Calculated properties

[r²SCAN+U+rVV10] Na₂LiCuBr₅ in Cmc2₁, No. 36: absolute value of the nuclear quadrupole coupling constant of copper = 79.1 MHz, frequency of the uppermost Cu NQR line = 40.0 MHz
[r²SCAN+rVV10] Bi₂OS₂ in P4/nmm, No. 129: Pugh ratio (K/G) = 2.28, longitudinal sound velocity v_L = 3.86 km s⁻¹, transverse elastic wave velocity v_t = 2.03 km s⁻¹, average sound velocity = 2.27 km s⁻¹, Θ_D = 242 K, κ_L,min = 0.57 W/m·K
[r²SCAN+U+rVV10] Cs₂TlMnBr₆ in Fm3̄m, No. 225: electric field gradient V_zz at Br = 28.8 ×10²¹ V/m², η_Q(Br) = 0.00, absolute value of the nuclear quadrupole coupling constant of bromine = 215 MHz, frequency of the uppermost Br NQR line = 108 MHz
[r²SCAN+SOC] Cd₂OS in I4̄2d, No. 122 (remark: The undoped crystal's own electrons and holes change the coefficient by 10 μV/K or more up to 10¹⁸ per cm³ at 600 K and up to 10¹⁹ at 900 K, and the second set's often at heavier doping and lower temperature too. Those values, of which some even have their sign reversed, hang on the gap, and on giving electrons and holes the same relaxation time. r2SCAN usually makes a gap too narrow. HSE06 gives these bands a gap of 1.33 eV): undoped thermopower S at 600 K with relaxation time inversely proportional to the DOS = -515 μV K⁻¹, undoped thermopower S at 900 K with relaxation time inversely proportional to the DOS = -323 μV K⁻¹
[r²SCAN with HSE06 band edges] YIn₃S₆ in P2₁/m, No. 11, Fe_In center, 2e site (0.98, 0.25, 0.7) (remark: further charges may be stable): trap level E_t − E_v (3+/0) = 0.41 eV, trap depth E_c − E_t (3+/0) = 1.57 eV, trap level E_t − E_v (0/-) = 1.90 eV, trap depth E_c − E_t (0/-) = 0.08 eV
[r²SCAN with HSE06 band edges] Ti₂Ni₂AlBi in I4̄2d, No. 122, Sn_Bi center, at the allowed chemical potentials that minimize its formation energy: ΔE_f(q = 0) with the Fermi energy at the VBM = 0.62 eV, ΔE_f(q = -1) with the Fermi energy at the VBM = 0.64 eV
[PET-MAD-S 1.6 (machine-learned potential)] Cr3Si-type V₃Ge, +1.5% [110] uniaxial strain: strain-induced change in total energy = 1.570 meV atom⁻¹, uniaxial stress (tension positive) = 2.551 GPa
[PET-OMat-S (machine-learned potential)] Hf₄Ti₃C₂N₅ in R3m, No. 160: C44 = 168.6 GPa, isotropic Poisson ratio (VRH) = 0.231
[DFT (r2SCAN)] Ca₆Pb₂N in Fm3̄m, No. 225: net spin magnetic moment including spin–orbit interaction = 0.97 μB per formula unit
[DFT (r2SCAN)] Mg3Pt4Ga4 in Immm: absorptive part of the interband relative permittivity at 3 eV = 8.4, absorptive part of the interband relative permittivity at 5 eV = 7.0
[DFT (r2SCAN)] Ti₅TaRu₆ in Immm, No. 71: B_0 = 238 GPa
[r²SCAN+rVV10] C₃H₃O₃N₃ in C2/c, No. 15: enthalpy of formation = -0.71 eV atom⁻¹
[r²SCAN+U] CoCrF₆ in P1̄, No. 2: band-gap shift per unit pressure = 3.4 meV/GPa, calculated volumetric deformation potential of the energy gap = -0.13 eV, calculated logarithmic volume derivative of the minimum direct bandgap = 0.22 eV, d(log moment)/d(log volume) = 0.00, bulk modulus B = 39.3 GPa
[r²SCAN+rVV10] K₄SnTe₂Se₂ in Pnma, No. 62: distance to the convex hull = 0.0 meV atom⁻¹, cohesion energy = 3.07 eV atom⁻¹, mass per unit volume = 3.46 g/cc, ΔE_f with SOC = -1.117 eV atom⁻¹
[r²SCAN+rVV10] MgMoO₄(110) on MgH₂(101): work of separation = 0.76 J/m^2, minimum interfacial distance = 1.91 angstrom, interface dipole = -0.54 eV
[TM] CeNiAs in P-6m2, Si substituting for As, 1 in 8 (remark: doubtful: it includes the strain energy of another functional's geometry): substitution energy E_sub = 0.83 eV
[DFT (r2SCAN)] W3Pb in P4/mmm: atomic volume = 19.6 A^3/atom
[r²SCAN+U] Mn₂O₃ in C2/c, No. 15: B_0 = 183 GPa; vs observed: Mn2O3 (phase not stated): bulk modulus = 169.1 GPa
[DFT-PBEsol] Mg₂CdZnO₄ in P4̄m2, No. 115: lowest zone-center optical phonon frequency (negative if imaginary) = 76.47 cm⁻¹, average ε_∞ = 4.192, long-wavelength index of refraction (isotropic average) = 2.047
[DFT (r2SCAN)] TaNbNiP in P2₁/m, No. 11 (remark: metallic, and in good metals electrons carry most of the heat): Pugh ratio (K/G) = 1.90, longitudinal sound velocity v_L = 6.19 km s⁻¹, transverse elastic wave velocity v_t = 3.44 km s⁻¹, average sound velocity = 3.83 km s⁻¹, Θ_D = 470 K, κ_L,min = 1.2 W/m·K
[r²SCAN+U] Cu₃MgFe₄O₁₂ in Im3̄, No. 204: intensity reflection coefficient at 450 nm = 30 %, intensity reflection coefficient at 550 nm = 25 %, intensity reflection coefficient at 633 nm = 27 %, intensity reflection coefficient at 650 nm = 28 %
[hybrid DFT (HSE06)] wurtzite AlN, (Be_Al + V_Al) complex (remark: Be_Al–v_Al(-4) may not be converged; Be_Al–v_Al can rearrange into a lower defect; v_Al can rearrange into a lower defect): binding energy of the complex (Be_Al (q = -1) + V_Al (q = -3) → (Be_Al–V_Al) (q = -4), > 0 is attractive) = -1.44 eV
[r²SCAN+rVV10] TlV₃O₆(SeO₃)₂ in P6₃, No. 173, absolute temperature 300 K: ω at 50% κ_ph accumulation (100 nm grains) = 120 cm⁻¹, ω at 90% κ_ph accumulation (100 nm grains) = 312 cm⁻¹
[DFT (r2SCAN)] SrTa₂Si₄O₁₄ in Pc, No. 7: magnetic moment = 0.00 Bohr magnetons per atom
[r²SCAN+U] Ba₃SrY₈Cu₄O₂₀ in Pm, No. 6 (remark: without scattering by spins): r2SCAN+U phonon thermal conductivity in the a direction at 300 K from Boltzmann transport theory = 1.38 W/m·K, lattice thermal conductivity along the b axis at 300 K (BTE, r2SCAN+U) = 2.26 W/m·K, κ_ph ∥ c (300 K, BTE, r2SCAN with Hubbard U) = 1.69 W/m·K, largest eigenvalue of κ_lat (r2SCAN+U, phonon BTE, T = 300 K) = 2.26 W/m·K, r2SCAN+U BTE mean phonon thermal conductivity at 300 K neglecting phonon-isotope scattering = 1.78 W/m·K
[r²SCAN+SOC] Na₂Mg(SO₃)₂·2H₂O in P1̄, No. 2, electrons as charge carriers: thermopower at 600 K for a doping level of 1e+18 cm⁻³ = -656 μV K⁻¹, thermopower at 600 K for a doping level of 1e+19 cm⁻³ = -458 μV K⁻¹, thermopower at 600 K for a doping level of 1e+20 cm⁻³ = -267 μV K⁻¹, thermopower at 600 K for a doping level of 1e+21 cm⁻³ = -113 μV K⁻¹
[r²SCAN+rVV10] ZrSiTe/single-layer MoSe₂ contact: work per unit area to rigidly separate the interface = 0.297 J/m^2, vertical separation d_z at the interface = 3.558 angstrom, contact work function = 4.901 eV, sheet-induced vacuum level shift = 0.056 eV
[DFT (r2SCAN)] AgCu₃O₂ in R3̄m, No. 166: B_0 = 84 GPa
[HSE06+SOC] In0.125Al0.5625Ga0.3125As/Al0.9375Ga0.0625As0.625P0.375 on GaAs(001): conduction band offset of the second layer with respect to the first layer = -0.330 eV, valence band offset of the first layer with respect to the second layer = 0.392 eV, calculated bandgap of the first layer = 1.864 eV, calculated bandgap of the second layer = 1.927 eV
[DFT (r2SCAN)] La3B2N4 in Immm: lanthanum 5d occupation number per atom = 1.4, centre of gravity of the occupied La 5d states with respect to the Fermi energy = -3.32 eV, lanthanum 4f occupation number per atom = 0.2, centre of gravity of the occupied La 4f states with respect to the Fermi energy = -2.54 eV, boron 2p occupation number per atom = 1.6, centre of gravity of the occupied B 2p states with respect to the Fermi energy = -4.39 eV
[r²SCAN+U] Ca2NiMnO6 in P312: valence band edge splitting ΔE_v between spin channels = 0.12 eV, energy separation between the spin-up and spin-down conduction band minima = 0.06 eV
[hybrid DFT (HSE06)] amorphous TiO2, Fe on Ti's site (remark: this method missed its lab check; a learned potential made the glass): standard deviation over sites of the vertical charge transition level above the VBM, charge 0 to -1 = 0.24 eV, standard deviation over sites of the vertical charge transition level above the VBM, charge -1 to 0 = 0.06 eV, standard deviation over sites of the vertical charge transition level above the VBM, charge -1 to -2 = 0.07 eV, standard deviation over sites of the vertical charge transition level above the VBM, charge -2 to -1 = 0.17 eV